First-principles data

The 155Gd Mössbauer spectrum of Cs2LiGdCl6 (space group Fm-3m) was studied in r2SCAN+rVV10, where its δ(Gd) relative to the SmPd₃ source equals 0.51 mm/s and its Gd Mössbauer quadrupole coupling constant e²qQ equals 0.00 mm/s.
Within HSE06, In10Sn4Bi (space group I4/m) is found to have a computed bandgap energy of 0.0 eV.